First-principles data

We ran r²SCAN on a-Ni₀.₅₅Si₀.₁₄N₀.₃₁ (remark: a learned potential made the glass) and found that its ρ is 6.422 g/cc, its average coordination number Z is 8.680, its bond length (mean) is 2.327 Å and its formation energy is -0.080 eV/atom.

We ran r²SCAN on Tl6Si2O7 (space group P-3) and found that its mass density is 7.11 g/cc, its E_compound − E_competing phases is -67 meV per atom and its cohesive energy of the solid is 4.48 eV/atom.

We ran r²SCAN on BaCd₂PtSi (space group I4mm) and found that its mass density is 8.185 g/cc, its mean NN distance is 2.736 Å, its lattice parameter along the a axis is 4.622 Å, its unit-cell edge length c is 11.12 Å and its mean distance d_avg of the 4 nearest atoms from the Cd site is 2.818 Å.

We ran r²SCAN on RhAgIn₂ (space group P4/mmm) (remark: elastically unstable) and found that its mass density is 10.1 g/cc.

When Ba₂LaRuO₆ (space group C2/m) is calculated with r²SCAN, the mass density is 6.47 g/cc.

We ran r²SCAN+rVV10 on a-Ge₀.₂₉As₀.₄Te₀.₃₁ (remark: a learned potential made the glass) and found that its ρ is 5.224 g/cc, its Young's modulus (Y) is 30.678 GPa, its average coordination number Z is 2.997, its bond length (mean) is 2.559 Å and its formation energy is 0.087 eV/atom.

When a-Ge₀.₁₇Sb₀.₅₁Te₀.₀₆Se₀.₂₆ is calculated with r²SCAN+rVV10 (remark: a learned potential made the glass), the ρ is 5.65 g/cc.

When ZrNiIn (space group Pmma) is calculated with r²SCAN, the mass density is 8.22 g/cc, the E_compound − E_competing phases is -11 meV per atom, the cohesive energy of the solid is 4.73 eV/atom and the D(E_F) is 0.37 per eV per atom.